Computed values

CoSi2O5 (Cccm) by r2SCAN+U -> volume of the unit cell 657.9 Å³, number of formula units Z 4
AgBO2 (I-42d) by WC -> unit cell volume 146.6 Å³, number of atoms in the cell 16
Nb2S5 (C2/m) by SevenNet-l3i5 (machine-learned potential) -> volume of the unit cell (Z = 2) 369.4 Å³, volume per atom 26.39 Å³
Sc3N (P-3m1) by r2SCAN -> volume of the conventional unit cell (24 atoms) 431.0 Å³
TlNiCl3 (P63/mmc) by PBE -> unit-cell volume (10 atoms) 249.7 Å³, volume per atom 24.97 Å³
CuAu-ordered GaAlN2 by PET-MAD-S 1.6 (machine-learned potential) -> unit cell volume 43.62 Å³, number of formula units Z 1, volume per atom 10.91 Å³
NpSe (Pm-3m) by PBEsol -> conventional cell volume (2 atoms) 41.76 Å³, volume per atom 20.88 Å³
ordered Mg0.5Zn0.5Al2O4 (R3m) by r2SCAN -> cell volume (hexagonal axes, 42 atoms) 393.5 Å³
BaZnSi (P63/mmc) by PBEsol -> conventional cell volume 155.3 Å³, number of atoms in the cell 6
Co3Au (Pm-3m) by PET-OMat-S (machine-learned potential) -> cell volume V 50.64 Å³, number of formula units Z 1
GaSn2Sb (P-421m) by r2SCAN+rVV10 -> conventional cell volume 506.4 Å³, number of atoms in the cell 16, volume per atom 31.65 Å³
HfTiZrSn (P4mm) by r2SCAN+SOC -> unit cell volume (4 atoms) 83.38 Å³